Calculated properties

Formula  Symmetry  Method  Result
Mg₁₅Si  P-6m2  r2SCAN meta-GGA  cell volume V (16 atoms) 348.5 Å³; volume per atom 21.78 Å³
WSn2S6  P-3m1  rev-vdW-DF2  conventional cell volume 190.8 Å³; number of atoms in the cell 9; volume per atom 21.20 Å³